Simulation summary

rhombohedral La3ScO6 (#148) was studied in fully quasi-harmonic phonons in HSE06 (with r2SCAN's k-mesh correction), where its αV/3 (300 K, full QHA, HSE06) equals 8.1 ×10⁻⁶ K⁻¹.